Calculated properties

GeSc (Cmcm), 300 K by r2SCAN => frequency at 50% cumulative lattice thermal conductivity 96 cm^-1, frequency at 90% cumulative lattice thermal conductivity 184 cm^-1
CrInSe4Zn (Imma), 300 K by r2SCAN => frequency at 50% cumulative lattice thermal conductivity 35 cm^-1, frequency at 90% cumulative lattice thermal conductivity 104 cm^-1
Ba3MoO9Rh2 (P6_3/mmc), 600 K by r2SCAN => frequency at 50% cumulative lattice thermal conductivity 67 cm^-1, frequency at 90% cumulative lattice thermal conductivity 228 cm^-1
BaIn2O10Si3 (P2_1/m), 300 K by r2SCAN => frequency at 50% cumulative lattice thermal conductivity 53 cm^-1, frequency at 90% cumulative lattice thermal conductivity 165 cm^-1